Calculated properties

MACE-MPA-0+D3(BJ) (machine-learned potential) predicts that IrAgS2 in P-3m1, no. 164 (on the lattice of NaIrS2) has a C11 of 166.7 GPa, a C12 of 77.36 GPa, a C13 of 66.57 GPa, a C33 of 97.43 GPa and a C44 of -18.18 GPa.

r2SCAN0 predicts that inverse spinel magnesium ferrite in Imma, no. 74 (remark: in the model cell's axes, which needn't be the real crystal's) has a C11 of 339 GPa, a C12 of 111 GPa, a C13 of 149 GPa, a C33 of 291 GPa, a C44 of 110 GPa and a C66 of 67.9 GPa.

rVV10 gives VSnS3Se in P3m1, no. 156 (remark: doubtful: the cell is unstable against strain in DFT) a C11 of 70.28 GPa, a C12 of 40.12 GPa, a C13 of 11.17 GPa, a C33 of 34.88 GPa and a C44 of -98.04 GPa.

BLYP predicts that LiN3 (lithium azide) in C2/m, no. 12 (remark: from a calculation that gave no moduli) has a C11 of 45.1 GPa, a C12 of 22.6 GPa, a C13 of 9.6 GPa, a C33 of 139 GPa, a C44 of 1.7 GPa and a C66 of 7.6 GPa.

PET-MAD-S 1.6 (machine-learned potential) predicts that RhCuCs2F6 in Fm-3m, no. 225 has a C11 of 37.86 GPa, a C12 of 71.08 GPa and a C44 of 31.20 GPa.

HISS predicts that AlNiRuMo in F-43m, no. 216 (remark: doubtful: the cell is unstable against strain in DFT) has a C11 of 137.1 GPa, a C12 of 280.6 GPa and a C44 of 112.7 GPa.

LAK predicts that cubic scandium fluoride has a C11 of 273 GPa.

DFT (PBEsol) predicts that Fe6O in P-31m, no. 162 (remark: doubtful: the cell is unstable against strain in DFT) has a C11 of 192.2 GPa, a C12 of 191.1 GPa, a C13 of 66.10 GPa, a C33 of 180.5 GPa and a C44 of 1.31 GPa.

CHGNet 0.3.0 (machine-learned potential) gives Ir2GaHf in Fm-3m, no. 225 (on the lattice of HfMnIr2) a C11 of 197.2 GPa, a C12 of 226.6 GPa and a C44 of -95.73 GPa.

MACE-MPA-0 (machine-learned potential) gives Ti4TaNb3 in P4/mmm, no. 123 (on the lattice of Nb3TaMo4) a C11 of 132.2 GPa, a C12 of 145.4 GPa, a C13 of 146.4 GPa, a C33 of 130.1 GPa and a C44 of 13.39 GPa.